DFT results

Q: What does r²SCAN give for CuGeF$_6$ in P$\bar{1}$?
A: The mean free path above which phonons carry half of the heat at 300 K (Boltzmann transport, r²SCAN) is 13.7 nm and the four-phonon contribution to the total scattering rate of heat-carrying phonons at 300 K (BTE, r2SCAN) is 11.9 %.

Task: estimate the r²SCAN result for ZrTi2N4 in Cmcm.
Answer: mean free path above which phonons carry half of the heat at 300 K (Boltzmann transport, r²SCAN) 8.4 nm and four-phonon contribution to the total scattering rate of heat-carrying phonons at 300 K (BTE, r2SCAN) 16.7 %

Task: estimate the r2SCAN+rVV10 result for Bi$_2$Sn$_2$Te$_5$ in P$\bar{3}$m1.
Answer: mean free path above which phonons carry half of the heat at 300 K (Boltzmann transport, r²SCAN) 10.7 nm and four-phonon contribution to the total scattering rate of heat-carrying phonons at 300 K (BTE, r2SCAN) 11.8 %